Simulation summary

Crystal & Symmetry & Theory & Remark & Result \\
\hline
Tl3SiF7 & P4/mbm & DFT (r2SCAN) & - & conventional cell volume (Z = 2) 361.1 Å³ \\
Hf2ZrN4 & R3m & DFT (PBEsol) & - & cell volume V (hexagonal axes, 42 atoms) 552.3 Å³ \\
GaIn4AsSb4 & Imm2 & DFT (r2SCAN) & - & conventional cell volume 650.9 Å³; number of formula units Z 2 \\
WCu & P-1 & r2SCAN+SOC & - & unit-cell volume (Z = 2) 55.73 Å³ \\
TiTe2S & P21/m & r2SCAN+D3(BJ)-ATM & - & cell volume V (8 atoms) 192.8 Å³; volume per atom 24.09 Å³ \\
ZnCuNiY & R3m & r2SCAN+rVV10 & - & unit cell volume (hexagonal axes, 12 atoms) 199.6 Å³ \\
CoRb2F4 & I4/mmm & r2SCAN+U & - & cell volume V (14 atoms) 234.8 Å³ \\
InGa3AsBi3 & Amm2 & BEEF-vdW & - & unit cell volume (Z = 2) 536.5 Å³ \\
RuYRbH6 & F-43m & N12 & - & volume of the conventional unit cell 400.9 Å³; number of formula units Z 4; volume per atom 11.14 Å³ \\
TiWO5 & Pmma & PET-OMat-S (machine-learned potential) & doubtful: it relaxed to a cell whose proportions differ from the given one's by over 8% & cell volume V 167.2 Å³; number of atoms in the cell 14 \\
K3Ag2 & C2/c & DFT (r2SCAN) & - & conventional cell volume (20 atoms) 759.8 Å³ \\
LaSH & P-6m2 & DFT (r2SCAN) & - & volume of the unit cell (Z = 1) 55.02 Å³ \\
NiPt2IrSi4 & Pm & SevenNet-0 (machine-learned potential) & - & cell volume 115.4 Å³; number of atoms in the cell 8 \\
HgMn3STe3 & Amm2 & MACE-MPA-0 (machine-learned potential) & not the ground state & unit-cell volume (16 atoms) 501.0 Å³ \\
hexagonal Y2O3 & P-3m1 & revPBE & - & unit cell volume (5 atoms) 70.06 Å³ \\
Ti4GdC2O4 & P2/m & DFT (r2SCAN) & - & cell volume 126.7 Å³; number of formula units Z 1 \\